Computed values

Compound, Space group, Theory, Volume of the unit cell (16 atoms) [Å³], Volume per atom [Å³]
HgSnAs2, I-42d, r2SCAN+rVV10, 449.4, 28.09